First-principles data

Fe2F7 [R-3] by r²SCAN+U → unit-cell volume (hexagonal axes, Z = 24) 2845 Å³
Li2WO4 (lithium tungstate) [I4/mmm] by HSE06 → unit-cell volume (Z = 2) 147.1 Å³
Bi3FeMo2O12 [C2/c] by RPBE → unit-cell volume 1094 Å³, number of atoms in the cell 72, volume per atom 15.20 Å³
Ba2PdS [Imma] by PET-OMat-S (machine-learned potential) → unit-cell volume 1106 Å³, number of formula units Z 8
orthorhombic ruthenium diboride by vdW-DF-cx → unit-cell volume 53.64 Å³, number of formula units Z 2
BaAg2S2 [P-3m1] by PBEsol → unit-cell volume (Z = 1) 115.0 Å³
Zr2PtSi2 [P4/mbm] by r²SCAN → unit-cell volume 168.1 Å³, number of atoms in the cell 10
orthorhombic perovskite yttrium cobaltite by r²SCAN+U → unit-cell volume (Z = 4) 205.0 Å³